Calculated properties

RhTeCl [C2/m] by derived from perturbation theory for the dielectric response (r2SCAN) => difference between the two largest principal indices 0.178